{"formula": "Be1 P2", "sg": "P2₁/c", "case": "600 K", "xc": "r2SCAN meta-GGA", "a-axis phonon thermal conductivity κph [W/m·K]": 26, "lattice thermal conductivity along the b axis [W/m·K]": 32, "LTC along the c-axis [W/m·K]": 42}
{"formula": "Ag1 Ga1 O8 Se2", "sg": "C2/m", "case": "300 K", "xc": "r2SCAN meta-GGA", "a-axis phonon thermal conductivity κph [W/m·K]": 0.96, "lattice thermal conductivity along the b axis [W/m·K]": 2.1, "LTC along the c-axis [W/m·K]": 0.71}
{"formula": "spinel ZnCr₂S₄", "case": "300 K", "xc": "r2SCAN meta-GGA", "lattice thermal conductivity (kL) [W/m·K]": 22, "lattice thermal conductivity κ_pure of isotopically pure material [W/m·K]": 22, "lattice thermal conductivity at a grain size of 100 nm [W/m·K]": 8.5, "lattice thermal diffusivity αL [mm²/s]": 11, "isochoric heat capacity Cv [MJ/(m³ K)]": 2.03, "Cv-weighted anharmonic phonon linewidth as % of frequency": 0.61}
{"formula": "Cu2 Ga1 In1 S4", "sg": "I4̄2m", "case": "600 K", "xc": "r2SCAN meta-GGA", "a-axis phonon thermal conductivity κph [W/m·K]": 3.8, "lattice thermal conductivity along the b axis [W/m·K]": 3.8, "LTC along the c-axis [W/m·K]": 3.1}
{"formula": "As1 Ba1 S4 Tl1", "sg": "P2₁/m", "case": "300 K", "xc": "r2SCAN+rVV10", "lattice thermal conductivity (kL) [W/m·K]": 0.48, "lattice thermal conductivity κ_pure of isotopically pure material [W/m·K]": 0.48, "lattice thermal conductivity at a grain size of 100 nm [W/m·K]": 0.41, "lattice thermal diffusivity αL [mm²/s]": 0.34, "isochoric heat capacity Cv [MJ/(m³ K)]": 1.39, "Cv-weighted anharmonic phonon linewidth as % of frequency": 6.0}
{"formula": "O4 Sm1 Ta1", "sg": "P2/c", "case": "300 K", "xc": "r2SCAN meta-GGA", "lattice thermal conductivity (kL) [W/m·K]": 7.4, "lattice thermal conductivity κ_pure of isotopically pure material [W/m·K]": 7.5, "lattice thermal conductivity at a grain size of 100 nm [W/m·K]": 4.9, "lattice thermal diffusivity αL [mm²/s]": 3.0, "isochoric heat capacity Cv [MJ/(m³ K)]": 2.47, "Cv-weighted anharmonic phonon linewidth as % of frequency": 1.8}
{"formula": "Be1 N2 Sn1", "sg": "Pna2₁", "case": "300 K", "xc": "r2SCAN meta-GGA", "lattice thermal conductivity (kL) [W/m·K]": 20, "lattice thermal conductivity κ_pure of isotopically pure material [W/m·K]": 22, "lattice thermal conductivity at a grain size of 100 nm [W/m·K]": 8.9, "lattice thermal diffusivity αL [mm²/s]": 8.2, "isochoric heat capacity Cv [MJ/(m³ K)]": 2.46, "Cv-weighted anharmonic phonon linewidth as % of frequency": 0.56}
{"formula": "GaAlN2", "sg": "I-42d", "case": "at 300 K", "xc": "r2SCAN meta-GGA", "lattice thermal conductivity (kL) [W/m·K]": 100, "lattice thermal conductivity κ_pure of isotopically pure material [W/m·K]": 110, "lattice thermal conductivity at a grain size of 100 nm [W/m·K]": 27, "lattice thermal diffusivity αL [mm²/s]": 41, "isochoric heat capacity Cv [MJ/(m³ K)]": 2.47, "Cv-weighted anharmonic phonon linewidth as % of frequency": 0.31}
{"formula": "cubic perovskite CsCdF₃", "sg": "Pm3̄m", "case": "300 K", "xc": "r2SCAN meta-GGA", "lattice thermal conductivity (kL) [W/m·K]": 2.0, "lattice thermal conductivity κ_pure of isotopically pure material [W/m·K]": 2.1, "lattice thermal conductivity at a grain size of 100 nm [W/m·K]": 1.8, "lattice thermal diffusivity αL [mm²/s]": 0.96, "isochoric heat capacity Cv [MJ/(m³ K)]": 2.14, "Cv-weighted anharmonic phonon linewidth as % of frequency": 5.8}
{"formula": "Al2 Ca1 Se4", "sg": "Cccm", "case": "600 K", "xc": "r2SCAN+rVV10", "lattice thermal conductivity (kL) [W/m·K]": 1.2, "lattice thermal conductivity κ_pure of isotopically pure material [W/m·K]": 1.2, "lattice thermal conductivity at a grain size of 100 nm [W/m·K]": 1.0, "lattice thermal diffusivity αL [mm²/s]": 0.75, "isochoric heat capacity Cv [MJ/(m³ K)]": 1.62, "Cv-weighted anharmonic phonon linewidth as % of frequency": 4.5}
{"formula": "Cd1 Mg2 O4 Zn1", "sg": "I4̄2m", "case": "600 K", "xc": "r2SCAN meta-GGA", "lattice thermal conductivity (kL) [W/m·K]": 9.8, "lattice thermal conductivity κ_pure of isotopically pure material [W/m·K]": 10, "lattice thermal conductivity at a grain size of 100 nm [W/m·K]": 6.8, "lattice thermal diffusivity αL [mm²/s]": 3.3, "isochoric heat capacity Cv [MJ/(m³ K)]": 3.02, "Cv-weighted anharmonic phonon linewidth as % of frequency": 2.2}
{"formula": "Mg2 S1 Te1", "sg": "R3m", "case": "600 K", "xc": "r2SCAN+rVV10", "a-axis phonon thermal conductivity κph [W/m·K]": 5.6, "lattice thermal conductivity along the b axis [W/m·K]": 5.6, "LTC along the c-axis [W/m·K]": 3.6}
{"formula": "VO2", "sg": "P4/ncc", "case": "at 600 K", "xc": "r2SCAN+U", "a-axis phonon thermal conductivity κph [W/m·K]": 3.7, "lattice thermal conductivity along the b axis [W/m·K]": 3.7, "LTC along the c-axis [W/m·K]": 5.7}
{"formula": "Ag1 Cr1 S4 Zr1", "sg": "P2/m", "case": "300 K", "xc": "r2SCAN meta-GGA", "a-axis phonon thermal conductivity κph [W/m·K]": 1.1, "lattice thermal conductivity along the b axis [W/m·K]": 2.3, "LTC along the c-axis [W/m·K]": 0.47}
{"formula": "fergusonite SmNbO₄", "case": "300 K", "xc": "r2SCAN meta-GGA", "a-axis phonon thermal conductivity κph [W/m·K]": 4.4, "lattice thermal conductivity along the b axis [W/m·K]": 3.4, "LTC along the c-axis [W/m·K]": 4.5}
{"formula": "Bi2 In1 O6 Y1", "sg": "P2₁/c", "case": "600 K", "xc": "r2SCAN meta-GGA", "lattice thermal conductivity (kL) [W/m·K]": 1.9, "lattice thermal conductivity κ_pure of isotopically pure material [W/m·K]": 1.9, "lattice thermal conductivity at a grain size of 100 nm [W/m·K]": 1.7, "lattice thermal diffusivity αL [mm²/s]": 0.70, "isochoric heat capacity Cv [MJ/(m³ K)]": 2.76, "Cv-weighted anharmonic phonon linewidth as % of frequency": 6.7}